palladinite (palladium oxide) (PdO) by PBEsol+DMFT => Sommerfeld constant 0.988 mJ/(mol K²)